Within HSE06 + SOC, holes in the valence band of scheelite LuNbO4 (#88) is found to have a highest power factor over relaxation time (300 K) of 25 ×10¹⁰ W/(m K² s), a highest power factor over relaxation time (600 K) of 45 ×10¹⁰ W/(m K² s) and a highest power factor over relaxation time (900 K) of 49 ×10¹⁰ W/(m K² s). Within DFT-r2SCAN, Ca2H3I (#164) is found to have a nearest neighbours (Ca–H) of 2.27 Å, a nearest neighbours (H–H) of 2.52 Å and a nearest neighbours (Ca–I) of 3.31 Å. CuF6FeMg (#102) was studied in r²SCAN+U shifted to the HSE06 gap, where its computed onset above band gap equals 0.05 eV, its onset of direct absorption at 10 per μm equals 1.33 eV and its direct absorption at 589 nm equals 0.57 per μm. Within DFT-r2SCAN, La2O7Ti2 (#36) is found to have a computed least direct gap of 3.43 eV. In experiments on La2O7Ti2 (monoclinic perovskite, P21), the band gap is 3.8 eV.